First-principles data

Compound  Space group  Method  Result  experiment
alpha-Hf  -  SCAN  effective isotropic shear modulus μ 54.0 GPa; effective isotropic Young modulus Y 140 GPa; Poisson's ratio (polycrystalline average) 0.294; C11 186 GPa; C12 74.1 GPa; C13 74.7 GPa  shear modulus 55.8 GPa (hcp), Young's modulus 136.31 GPa (294 K), Poisson's ratio 0.289 (hcp), C11 188.1 GPa (hexagonal, single crystal, 298 K), C12 77.2 GPa (α, hcp, single crystal, 298 K, adiabatic), C13 66.1 GPa (single crystal, 298 K)
CuMn2(PO4)2  P-1, No. 2  r²SCAN+U  shortest P–O bond length 1.52 Å; shortest Cu–O bond length 1.92 Å; shortest Mn–O bond length 2.10 Å  -